DFT results

W4SSe7 (Pm, No. 6) by GFN1-xTB (tight binding) -> cell volume (12 atoms) 223.1 Å³
Si4CSn3 (Pmm2, No. 25) by r2SCAN meta-GGA -> cell volume 175.6 Å³, number of atoms in the cell 8
Hf2Y4As5P (Cm, No. 8) by DFT (PBEsol) -> volume of the unit cell (24 atoms) 520.1 Å³
Y2BC2 (I4/mmm) by r2SCAN meta-GGA -> cell volume V 144.7 Å³, number of atoms in the cell 10, volume per atom 14.47 Å³
scandium titanium nitride ScTi2N3 (I4/mmm, No. 139) by r2SCAN meta-GGA -> unit-cell volume 121.2 Å³, number of atoms in the cell 12
Ta5Sb4 (I4/m) by DFT (PBEsol) -> volume of the unit cell (Z = 2) 368.4 Å³
Cd3MgS3Se (P3m1, No. 156) by r2SCAN meta-GGA -> conventional cell volume 204.5 Å³, number of formula units Z 1
intermetallic CoPtPdNi (Pmmm, No. 47) by optB86b-vdW -> volume of the unit cell 52.18 Å³, number of formula units Z 1
molybdenum osmium boride MoOsB (Pnma, No. 62) by r2SCAN meta-GGA -> cell volume V 143.2 Å³, number of atoms in the cell 12, volume per atom 11.93 Å³
TiO2-II by PBE+U -> cell volume 128.1 Å³, number of atoms in the cell 12
potassium platinum carbide K2PtC2 (P-3m1, No. 164) by PET-MAD-S 1.6 (machine-learned potential) -> volume of the unit cell 117.3 Å³, number of atoms in the cell 5
L10 PtCo (P4/mmm, No. 123) by DFT (PBEsol) -> unit-cell volume 25.83 Å³, number of atoms in the cell 2, volume per atom 12.92 Å³